Ir3RuRh6Ni2Al12 (Fmm2) was studied in DFT-PBE, where its volume of the conventional unit cell equals 1283 Å³, its number of atoms in the cell equals 96 and its volume per atom equals 13.36 Å³.
InAl3As2P2 (C2, monoclinic) was studied in DFT-PBEsol, where its cell volume equals 363.6 Å³ and its number of formula units Z equals 2.
Within r²SCAN+rVV10, Ca2PdI2 (P-3m1, trigonal) is found to have a cell volume V (Z = 1) of 167.0 Å³.
Within DFT-PBEsol, CdHg3Se2Te2 (Cmm2, orthorhombic) is found to have a volume of the unit cell (16 atoms) of 505.7 Å³ and a volume per atom of 31.60 Å³.
Ga2SiSe (Aem2, orthorhombic) was studied in DFT-PBEsol, where its volume of the unit cell equals 748.1 Å³, its number of atoms in the cell equals 32 and its volume per atom equals 23.38 Å³.
Be2Ge2PSbAs2 (C2, monoclinic) was studied in PBE0, where its conventional cell volume equals 324.3 Å³ and its number of atoms in the cell equals 16.
CaAsP2 (P-1) was studied in DFT (r2SCAN), where its unit cell volume equals 170.7 Å³ and its number of atoms in the cell equals 8.
AgPb (P4/mmm, tetragonal) was studied in DFT-PBEsol, where its volume of the conventional unit cell equals 45.73 Å³ and its number of formula units Z equals 1.